Simulation summary

CrNi14Al (space group P4/mmm)
functional: r2SCAN meta-GGA
mean atoms-in-molecules (AIM) basin volume for Cr: 9.7 Å³
mean atoms-in-molecules (AIM) basin volume for Ni: 11.3 Å³
mean atoms-in-molecules (AIM) basin volume for Al: 4.9 Å³

Cs12PaO7 (space group R-3)
functional: r2SCAN+rVV10
mean atoms-in-molecules (AIM) basin volume for Cs: 60.5 Å³
mean atoms-in-molecules (AIM) basin volume for Pa: 16.0 Å³
mean atoms-in-molecules (AIM) basin volume for O: 18.9 Å³